DFT results

In$_{4}$Se$_{3}$ (space group Pnnm) / r2SCAN+rVV10 / volume of the unit cell (Z = 4) 775.6 Å³
Pb$_{2}$Zr$_{9}$N$_{8}$ (space group P-3m1) / r²SCAN / volume of the unit cell (19 atoms) 278.5 Å³
CdSn$_{2}$O$_{2}$Br$_{2}$ (space group C2/m) / r2SCAN+rVV10 / volume of the unit cell 315.2 Å³ / number of atoms in the cell 14 / volume per atom 22.51 Å³
WPt4Cu3 (space group I4/mmm) / EAM (force field) / volume of the unit cell 220.4 Å³ / number of atoms in the cell 16
Mo / r²SCAN / volume of the unit cell 31.40 Å³ / number of atoms in the cell 2 / volume per atom 15.70 Å³
V$_{5}$Cu (space group Cmmm) / vdW-DF / volume of the unit cell 165.0 Å³ / number of formula units Z 2
B2 PdIn / PET-OMAD-S (machine-learned potential) / volume of the unit cell (2 atoms) 34.26 Å³
PdNiSi (space group P4/nmm) / BEEF-vdW / volume of the unit cell (Z = 2) 78.30 Å³
TiNbRu$_{2}$ (space group Fm-3m) / PBE / volume of the unit cell 244.9 Å³ / number of formula units Z 4
FeAl (space group Pm-3m) / PBEsol / volume of the unit cell (Z = 1) 23.03 Å³
PtPd (space group I4$_{1}$/amd) / TM / volume of the unit cell 118.6 Å³ / number of formula units Z 4 / volume per atom 14.83 Å³
SrCaMgP$_{2}$ (space group Cmc2$_{1}$) / r2SCAN+rVV10 / volume of the unit cell 492.4 Å³ / number of formula units Z 4 / volume per atom 24.62 Å³
MgCdZn2O4 (space group Pm) / MACE-MPA-0 (machine-learned potential) / volume of the unit cell 107.1 Å³ / number of formula units Z 1
NbTi$_{3}$Ge$_{2}$ (space group I4mm) / PBEsol / volume of the unit cell 190.2 Å³ / number of formula units Z 2 / volume per atom 15.85 Å³
MgPt$_{2}$In (space group Fm-3m) / r²SCAN / volume of the unit cell (16 atoms) 266.4 Å³
alpha-MnAs (space group P6$_{3}$/mmc) / r²SCAN / volume of the unit cell (4 atoms) 69.44 Å³
YTiPdCu (space group F-43m) / optB88-vdW / volume of the unit cell 292.4 Å³ / number of atoms in the cell 16
CrW7B8 (space group C2) / SevenNet-0 (machine-learned potential) / volume of the unit cell 332.8 Å³ / number of formula units Z 2 / volume per atom 10.40 Å³
Tc$_{2}$MnGe (space group Fm-3m) / r²SCAN / volume of the unit cell (16 atoms) 215.7 Å³
Rh$_{5}$Ni (space group P4/mmm) / SevenNet-l3i5 (machine-learned potential) / volume of the unit cell 83.02 Å³ / number of formula units Z 1
monoclinic AlNbO4 (space group C2/m) / HSE06 / volume of the unit cell 280.1 Å³ / number of atoms in the cell 24
Co$_{2}$FeAl (space group Fm-3m) / PBE / volume of the unit cell (16 atoms) 186.2 Å³ / volume per atom 11.64 Å³
FeZn$_{13}$ (space group C2/m) / PET-OMat-S (machine-learned potential) / volume of the unit cell 411.7 Å³ / number of atoms in the cell 28
AgHg$_{2}$InSeS$_{3}$ (space group Cm) / mBEEF / volume of the unit cell 423.0 Å³ / number of atoms in the cell 16